Q: What does GLLB-SC give for antifluorite Na$_{2}$S (at a pressure of 8 GPa) (remark: doubtful)?
A: The harmonic mean of the directional hole effective masses is 1.296 mₑ.

Q: What does PBEsol give for Ag$_{2}$BrCl$_{4}$Li$_{3}$ [R3m]?
A: The harmonic mean of the directional hole effective masses is 1.423 mₑ.

Task: estimate the r2SCAN result for Cd$_{3}$Mg$_{3}$S$_{5}$Se [P3m1].
Answer: harmonic mean of the directional hole effective masses 0.508 mₑ

Task: estimate the AM05 result for MgO$_{2}$Zn [P4/mmm] (+2.4% biaxial strain parallel to (001)).
Answer: harmonic mean of the directional hole effective masses 0.740 mₑ, energy relative to the unstrained structure 9.511 meV per atom and mean in-plane normal stress in the tension-positive convention 6.286 GPa

Task: estimate the PBE result for Pb3Se2Te [Immm] (-1.6% uniaxial strain along [010]).
Answer: harmonic mean of the directional hole effective masses 0.122 mₑ, energy relative to the unstrained structure 2.967 meV per atom and stress along the uniaxial loading direction (positive for tension) -1.906 GPa

Task: estimate the PBEsol result for AlLiLu$_{4}$Se$_{8}$ [F$\bar{4}$3m] (-2.4% biaxial strain parallel to (110)).
Answer: harmonic mean of the directional hole effective masses 0.361 mₑ, energy relative to the unstrained structure 7.731 meV per atom and mean in-plane normal stress in the tension-positive convention -1.997 GPa

Task: estimate the PBEsol result for antifluorite Li$_{2}$S.
Answer: harmonic mean of the directional hole effective masses 0.699 mₑ, Hill shear modulus 33.62 GPa, Hill Young's modulus E$_{H}$ 79.66 GPa, elastic stiffness constant C$_{11}$ 85.86 GPa and elastic stiffness constant C$_{12}$ 20.23 GPa

Q: What does PBEsol give for Li$_{2}$NbSe$_{6}$Ta [R3]?
A: The harmonic mean of the directional hole effective masses is 0.452 mₑ.

Task: estimate the PBEsol result for rock-salt BaSe.
Answer: harmonic mean of the directional hole effective masses 0.456 mₑ, Hill shear modulus 22.79 GPa, Hill Young's modulus E$_{H}$ 57.55 GPa, elastic stiffness constant C$_{11}$ 93.53 GPa and elastic stiffness constant C$_{12}$ 13.78 GPa

Task: estimate the PBEsol+SOC result for AlN$_{2}$Y [P3m1] (+3% biaxial strain parallel to (0001)) (remark: doubtful).
Answer: harmonic mean of the directional hole effective masses 1.806 mₑ

Q: What does PBE give for GaBNP [P3m1] (+1.5% biaxial strain in the (0001) plane)?
A: The harmonic mean of the directional hole effective masses is 0.390 mₑ.

Task: estimate the GLLB-SC result for 3C-SiC [F-43m] (+1.5% biaxial strain in the (110) plane).
Answer: harmonic mean of the directional hole effective masses 0.498 mₑ
When unstrained SiC (3C, F-43m) is measured, the hole mass is 0.45 m_e.

Q: What does PBEsol give for CaMg$_{2}$N$_{2}$ [P$\bar{3}$m1]?
A: The harmonic mean of the directional hole effective masses is 0.456 mₑ.

Task: estimate the PBEsol result for beta-ClCs (remark: doubtful).
Answer: harmonic mean of the directional hole effective masses 1.801 mₑ

Q: What does r2SCAN give for BInN2 [I-42d] (remark: doubtful)?
A: The harmonic mean of the directional hole effective masses is 0.485 mₑ.

Q: What does mBJ give for GaN$_{2}$Y [P3m1] (remark: doubtful)?
A: The harmonic mean of the directional hole effective masses is 2.551 mₑ.

Q: What does r2SCAN give for wurtzite GeSi (-2.4% (0001) biaxial strain, out-of-plane dimension fixed)?
A: The harmonic mean of the directional hole effective masses is 0.202 mₑ, the energy relative to the unstrained structure is 18.62 meV per atom and the mean in-plane normal stress in the tension-positive convention is -6.007 GPa.

Task: estimate the LDA result for Ga$_{2}$N$_{4}$ScY [P4mm] (lattice fixed to that of YScIn$_{2}$N$_{4}$) (remark: doubtful: the gap is so narrow that the bands may be inverted).
Answer: harmonic mean of the directional hole effective masses 0.227 mₑ

Q: What does r2SCAN give for GaP?
A: The harmonic mean of the directional hole effective masses is 0.226 mₑ.
Experimentally, it has a hole mass of 0.67 m_e (sphalerite).

Q: What does PBEsol give for GaN$_{2}$Sc [P3m1]?
A: The harmonic mean of the directional hole effective masses is 2.299 mₑ, the Hill shear modulus is 58.13 GPa, the Hill Young's modulus E$_{H}$ is 155.3 GPa, the elastic stiffness constant C$_{11}$ is 259.6 GPa and the elastic stiffness constant C$_{12}$ is 121.3 GPa.

Q: What does vdW-DF-cx give for Cu2InAlO4 [C2/m] (remark: doubtful)?
A: The harmonic mean of the directional hole effective masses is 3.211 mₑ.

Q: What does LDA give for Al$_{3}$As$_{7}$Ga$_{4}$ [R3m]?
A: The harmonic mean of the directional hole effective masses is 0.137 mₑ.

Q: What does PBE+D3(BJ) give for AlInP$_{2}$ [P$\bar{4}$m2] (+2.4% (100) biaxial strain, out-of-plane dimension fixed)?
A: The harmonic mean of the directional hole effective masses is 0.242 mₑ, the energy relative to the unstrained structure is 14.26 meV per atom and the mean in-plane normal stress in the tension-positive convention is 3.934 GPa.

Q: What does GLLB-SC give for IPbSbSr [R3m]?
A: The harmonic mean of the directional hole effective masses is 0.593 mₑ.